Formula & Space group & Case & Method & Heat of formation [eV/atom] \\
\hline
UTeCl$_{9}$ & No. 2 & - & r2SCAN+rVV10 & -1.46 \\
CuIn$_{3}$Sb$_{2}$Te$_{2}$ & No. 8 & - & r2SCAN+rVV10 & -0.24 \\
Y$_{6}$Co$_{2}$In & No. 71 & - & DFT-r2SCAN & -0.23 \\
Cs$_{2}$NbTe$_{3}$ & No. 63 & - & r2SCAN+rVV10 & -0.94 \\
Zr3W2N3 & P4/nmm & - & DFT-r2SCAN & -1.44 \\
Ta0.75Cr0.25 & Im-3m & random alloy & DFT-r2SCAN & 0.12 \\
BaSn & No. 123 & - & mBEEF & -0.61 \\
cubic perovskite barium lithium fluoride & - & - & DFT-r2SCAN & -3.84 \\
BaSrAg2As2 & P-3m1 & - & r2SCAN+rVV10 & -0.94 \\
Y$_{2}$Au$_{6}$Cd & No. 139 & - & DFT-PBEsol & -0.61 \\
ScRhB4 & Cmmm & - & DFT-r2SCAN & -0.66 \\
AlSiPS & No. 156 & - & r2SCAN+rVV10 & -0.59 \\
C$_{6}$H$_{12}$O$_{4}$S & No. 4 & - & r2SCAN+rVV10 & -0.45 \\
Cu6TaVTe8 & P-4m2 & - & DFT-r2SCAN & -0.32 \\
RbTlRuBr$_{6}$ & No. 149 & - & r2SCAN+rVV10 & -0.83 \\
SrGa$_{2}$B$_{2}$N & No. 139 & - & MS2 & -0.34 \\